hexagonal Sc2O2Se (space group #194) was studied in DFT-r2SCAN (remark: without LO-TO splitting), where its ω_max(Γ) equals 629 cm⁻¹.
TiPdNi2Ge2 (space group P4mm) was studied in DFT-PBEsol (remark: without LO-TO splitting), where its ω_max(Γ) equals 294 cm⁻¹.
Within DFT-PBEsol, V2CSi (space group Pmn21) (remark: without LO-TO splitting) is found to have an ω_max(Γ) of 760 cm⁻¹.
Within DFT-r2SCAN, triclinic TlScLi2S2Se2 (space group #1) (-1.5% uniaxial strain along [010]) (remark: without LO-TO splitting) is found to have an ω_max(Γ) of 358 cm⁻¹.